LiRhZn (Pm, monoclinic) was studied in PET-MAD-S 1.6 (machine-learned potential), where its cell volume V (6 atoms) equals 78.10 Å³.
Within PET-MAD-S 1.6 (machine-learned potential), Pb2Se3SiTe (P21/m, monoclinic) is found to have a cell volume V (Z = 2) of 421.2 Å³.